Simulation summary

We ran HSE06 on KMgBe2F8 (space group P-1) and found that its calculated lowest direct bandgap is 2.97 eV. We ran r2SCAN with spin–orbit coupling on negative charge carriers (e⁻) in cubic ZrCoBi (space group F-43m, No. 216) (remark: The undoped crystal's own electrons and holes change the coefficient by 10 μV/K or more up to 10¹⁹ per cm³ at 900 K, and the second set's often at heavier doping and lower temperature too. Those values hang on the gap, and on giving electrons and holes the same relaxation time. HSE06 gives these bands a gap of 1.24 eV) and found that its peak thermoelectric power factor per relaxation time at 300 K is 22 ×10¹⁰ W/(m K² s), its peak thermoelectric power factor per relaxation time at 600 K is 60 ×10¹⁰ W/(m K² s) and its peak thermoelectric power factor per relaxation time at 900 K is 95 ×10¹⁰ W/(m K² s). We ran PBEsol on the (130) surface of Ag3In8Ga (space group C2) and found that its γ_surf is 0.68 J m-2. When monoclinic EuGeBr4 (space group C2, No. 5) is calculated with r2SCAN+rVV10, the 4p-projected electron count per Br site in the occupied bands is 5.3 and the band center ε_4p − E_VBM of occupied Br states is -4.66 eV. When trigonal Al2V4O9 (space group P-3c1, No. 165) is calculated with r2SCAN, the E_f is -2.85 eV atom⁻¹. When rhombohedral CaLa2CoO6 (space group R-3, No. 148) is calculated with MACE-MPA-0 (machine-learned potential), the lowest zone-center optical phonon frequency (negative if imaginary) is 88.67 cm⁻¹. We ran HSE06 with spin-orbit coupling where it matters, at 300 K on rhombohedral Al6Ge5 (space group R-3c, No. 167) and found that its electron density-of-states effective mass (HSE06) is 1.35 m0. We ran r2SCAN with HSE06 band edges on Al_Si in monoclinic LiAlSi2O6 (space group C2/c, No. 15) and found that its (1+/0) thermodynamic transition level above the valence band edge is 0.05 eV, its (1+/0) thermodynamic transition level below the conduction band edge is 7.49 eV, its (0/1-) thermodynamic transition level above the valence band edge is 1.51 eV and its (0/1-) thermodynamic transition level below the conduction band edge is 6.03 eV. When Bi4Si3O12 (space group I-43d) is calculated with r2SCAN, the average linear thermal expansivity at T = 300 K is 6.2 ×10⁻⁶ K⁻¹, the average linear CTE (300–1000 K) is 7.2 ×10⁻⁶ K⁻¹, the full-QHA average linear expansion coefficient α at 300 K is 6.4 ×10⁻⁶ K⁻¹, the mean Gruneisen coefficient γ(300 K) is 0.57, the rate of pressure rise with temperature at constant volume at 300 K is 1.2 MPa/K and the ΔVZP/V_static is 0.54 % of volume. Experiment gives it a linear thermal expansion coefficient of 7.09 10⁻⁶/K (ceramic, tape sintered at 900 C) and a Grüneisen parameter of 1.88 (298 K). When monoclinic Bi2Sb3GaTe9 (space group Cm, No. 8) is calculated with r2SCAN+D3(BJ), the unit-cell parameter a is 20.82 Å, the unit cell dimension b is 4.254 Å, the c is 14.24 Å, the density is 6.757 g/cc, the average distance from each atom to its closest neighbor is 2.951 Å and the interaxial angle β in the conventional cell is 128.8 degrees. When tetragonal Zr2TiAs2 (space group P4/mbm, No. 127) is calculated with r2SCAN, the Zr 4d PDOS at EF (states/eV/Zr atom) is 0.34, the Ti 3d PDOS at EF (states/eV/Ti atom) is 0.88, the As 4s PDOS at EF (states/eV/As atom) is 0.008 and the As 4p PDOS at EF (states/eV/As atom) is 0.066. When monoclinic C5H5FBrN (space group P21/m, No. 11) is calculated with LDA (remark: doubtful), the hole eff. mass (directional harmonic avg.) is 2.854 m0. We ran r2SCAN on tetragonal LaMgCu2Al (space group I-4m2, No. 119) and found that its absorptive part of the interband relative permittivity at 3 eV is 9.6 and its absorptive part of the interband relative permittivity at 5 eV is 6.0. When tetragonal AcTl2O (space group P4/nmm, No. 129) is calculated with r2SCAN+rVV10, the CIE 1976 lightness is 83, the CIE 1976 a* coordinate is -4, the b* value is 7 and the metric chroma C*ab is 8. When rhombohedral Ba3Al(BO3)3 (space group R-3, No. 148) (at 600 kelvin) is calculated with r2SCAN, the lattice thermal conductivity along the a axis is 1.6 W/m-K, the κph ∥ b is 1.6 W/m-K and the κ_lat (c axis) is 2.2 W/m-K. We ran HSE06 on monoclinic BaErFe4O7 (space group C2, No. 5) (remark: 4f levels left out) and found that its calculated bandgap energy is 1.95 eV.